Simulation summary

| Formula | Space group | Theory | Result |
|---|---|---|---|
| Cl8HgKMn2 | P-1 | r2SCAN+U+rVV10 | unit cell volume (12 atoms) 309.4 Å³ |
| Al2CoFe5V4 | I4/mmm | DFT-PBEsol | unit cell volume 273.1 Å³; number of formula units Z 2 |